formula  symmetry  case  method  bulk modulus [GPa]  lab value
Sc3TiRh2  P4mm  -  GGA-PBEsol  98  -
Pd7Au5  C2/m  -  GGA-PBEsol  191  -
ScPd6Ag  P4/mmm  -  r²SCAN  158  -
Al₂PdY  Cmcm  -  r²SCAN  95  -
Hg2Ge2Sb3As  C2  -  PET-OMat-S (machine-learned potential)  42  -
MgPb₃Se₂Te₂  R3m  -  GGA-PBEsol  50  -
Heusler AlHfNi₂  -  -  r²SCAN  174  -
Pb₄Ba₃Ge₂  P3̄m1  -  r²SCAN  36  -
AlZn₂LiO₄  I4̄2m  -  GGA-PBEsol  122  -
MgIn2S3  P-3m1  on the lattice of MgY2S3  GGA-PBEsol  84  -
Pt₆CrP  P4/mmm  -  MACE-MPA-0 (machine-learned potential)  215  -
NbTa₄CrB₆  P2/m  on the lattice of CrTa4NbC6  GGA-PBEsol  342  -
VFeSbO₆  P4₂nm  -  r²SCAN+U  226  -
HoCsO₂  P6₃/mmc  -  r²SCAN  90  -
ordered ThTe₀.₅Se₀.₅  R3̄m  -  r²SCAN+rVV10  92  -
C54 Al₂Ru  -  -  GGA-PBEsol  180  -
ScRuPdIn  F-43m  -  r²SCAN  153  -
Ga₉Ir₂Ba  P6/mmm  -  r²SCAN  89  -
BeLiP  P4/nmm  -  r²SCAN  64  -
HfMnN₂  I4₁/amd  -  r²SCAN+U  198  -
Ni₉SiSb₂  P4/mmm  -  r²SCAN  201  -
SnMgAg₂Se₄  I4̄2m  -  r²SCAN+rVV10  52  -
AuCdBa₆  I4/mmm  -  PET-MAD-S 1.6 (machine-learned potential)  13  -
YLF (YLiF₄)  -  -  revPBE+D3  79  bulk modulus 81 GPa
Co₃Si  P6₃/mmc  -  r²SCAN  217  -
AlGaSrTe₂S₂  Pnc2  -  GGA-PBEsol  27  -
GeCdSn2SbAs3  Cm  -  PET-OMat-S (machine-learned potential)  35  -
Zn₃RuY₄  Pmmm  -  r²SCAN  74  -
Pd6Ag2P  Fm-3m  -  r²SCAN  149  -
Au₈Ca₃Si₃  C2/m  -  r²SCAN  90  -
Ti₂CuO₅  C2/c  -  r²SCAN+U  174  -
HfPbSi2O8  I-4m2  -  PET-OMat-S (machine-learned potential)  170  -